Calculated properties

When CLiNO (R3m, No. 160) is calculated with PET-MAD-S 1.6 (machine-learned potential), the unit cell volume (hexagonal axes) is 129.4 Å³ and the number of formula units Z is 3.

We ran DFT (PBEsol) on IrTh (Cmcm, No. 63) and found that its cell volume V (8 atoms) is 181.7 Å³ and its volume per atom is 22.71 Å³.

We ran DFT (PBEsol) on CoPtRuV (P-1, No. 2) and found that its volume of the unit cell is 50.67 Å³ and its number of formula units Z is 1.

We ran r2SCAN meta-GGA on CaPt₂ScTa (I-4m2, No. 119) and found that its unit-cell volume is 215.7 Å³, its number of atoms in the cell is 10 and its volume per atom is 21.57 Å³.

We ran MACE-MPA-0 (machine-learned potential) on GeRu₈Si₇ (R3, No. 146) and found that its volume of the unit cell (hexagonal axes) is 640.9 Å³, its number of formula units Z is 3 and its volume per atom is 13.35 Å³.

We ran r2SCAN meta-GGA on Ni5TlGa2 (I4/mmm) and found that its conventional cell volume (32 atoms) is 439.0 Å³.

We ran DFT (PBE) on PtSTe (F-43m, No. 216) and found that its unit cell volume is 1241 Å³ and its number of formula units Z is 16.

We ran r2SCAN meta-GGA on Hf4GeSb7 (Pm) and found that its cell volume is 277.1 Å³ and its number of atoms in the cell is 12.

We ran MACE-MPA-0 (machine-learned potential) on CuSc₆Se₂ (P-62m, No. 189) and found that its cell volume V (9 atoms) is 178.2 Å³.

When GeN₄Si₂ (Cc, No. 9) is calculated with PET-OMAD-S (machine-learned potential), the unit cell volume is 284.4 Å³ and the number of formula units Z is 4.

We ran r2SCAN meta-GGA on AlAu₃Na₄ (I4/mcm, No. 140) and found that its volume of the unit cell (32 atoms) is 698.9 Å³.

We ran r²SCAN+rVV10 on PbCl2-type BaBrCl (Pnma) and found that its volume of the conventional unit cell is 387.7 Å³, its number of atoms in the cell is 12 and its volume per atom is 32.31 Å³.

We ran r2SCAN meta-GGA on Mn3FeCo4 (P4/mmm) and found that its conventional cell volume (8 atoms) is 91.84 Å³ and its volume per atom is 11.48 Å³.

When monoclinic purple tungsten oxide is calculated with revPBE, the cell volume is 915.2 Å³ and the number of atoms in the cell is 67.

When CdMgSTe (P3m1, No. 156) is calculated with optPBE-vdW, the conventional cell volume is 120.1 Å³ and the number of formula units Z is 1.

When NaSrAuHgAs2 (P3m1) is calculated with r²SCAN+rVV10, the volume of the conventional unit cell is 138.5 Å³, the number of atoms in the cell is 6 and the volume per atom is 23.08 Å³.